Simulation summary

- CsTl₂AtF₂ in P2₁/m: r²SCAN+rVV10 mean Bader charge (Cs) 0.85 e, mean Bader charge (Tl) 0.70 e, mean Bader charge (At) -0.61 e, mean Bader charge (F) -0.82 e
- Sc₃HfZr₂N₆ in C2/m: DFT-r2SCAN mean Bader charge (Sc) 1.79 e, mean Bader charge (Hf) 2.18 e, mean Bader charge (Zr) 2.07 e, mean Bader charge (N) -1.95 e
- Ti₄Ru₃Rh in Pmmm: DFT-r2SCAN mean Bader charge (Ti) 1.45 e, mean Bader charge (Ru) -1.45 e, mean Bader charge (Rh) -1.47 e
- PdGa₄Al in I4/mcm: DFT-r2SCAN mean Bader charge (Pd) -1.60 e, mean Bader charge (Ga) 0.03 e, mean Bader charge (Al) 1.47 e